| Formula | Space group | Functional | Result |
|---|---|---|---|
| tantalum molybdenum silicide Ta₂MoSi₆ | C222 | DFT-PBEsol | conventional cell volume (18 atoms) 251.1 Å³ |
| KAuPo | Pmma | r²SCAN+rVV10 | conventional cell volume 207.2 Å³; number of formula units Z 2 |
| yttrium aluminum nitride YAl₂N₃ | Cmc2₁ | DFT-r2SCAN | conventional cell volume 297.8 Å³; number of formula units Z 4; volume per atom 12.41 Å³ |
| barium copper oxide Ba₂Cu₃O₅ | Immm | r²SCAN+rVV10 | conventional cell volume (20 atoms) 271.6 Å³; volume per atom 13.58 Å³ |
| C₄₄H₂₄N₄ | P-1 | r²SCAN+rVV10 | conventional cell volume 722.9 Å³; number of atoms in the cell 72 |
| rock-salt scandium antimonide | Fm-3m | optB86b-vdW | conventional cell volume 199.9 Å³; number of formula units Z 4; volume per atom 24.99 Å³ |
| Zr8Pt2In3Ga3 | I4/mmm | DFT-r2SCAN | conventional cell volume 633.8 Å³; number of formula units Z 2 |
| intermetallic HfTi₂Ru₂Ir | P-3m1 | DFT-r2SCAN | conventional cell volume 92.22 Å³; number of atoms in the cell 6 |
| scandium rhodium hydride ScRhH₆ | R-3m | PET-OMat-S (machine-learned potential) | conventional cell volume (hexagonal axes, 24 atoms) 176.9 Å³ |
| CuNiSeS | P3m1 | DFT-r2SCAN | conventional cell volume 204.2 Å³; number of atoms in the cell 12 |
| intermetallic Sc₆CoAg₂ | Amm2 | DFT-r2SCAN | conventional cell volume (18 atoms) 376.6 Å³; volume per atom 20.92 Å³ |
| lanthanum copper arsenide LaCuAs₂ | P4/nmm | PET-OMAD-S (machine-learned potential) | conventional cell volume (8 atoms) 162.3 Å³ |
| barium platinum tungsten oxide BaPtWO₆ | P312 | DFT-HSE06 | conventional cell volume 137.4 Å³; number of formula units Z 1 |
| LaRh3Ge2 | P6/mmm | DFT-r2SCAN | conventional cell volume 105.0 Å³; number of formula units Z 1 |
| beta-magnesium pyrophosphate | - | DFT-r2SCAN | conventional cell volume 232.6 Å³; number of atoms in the cell 22 |
| potassium sodium tantalum oxide K₂NaTa₃O₉ | P-3m1 | r²SCAN+D3(BJ)-ATM | conventional cell volume (Z = 1) 187.5 Å³ |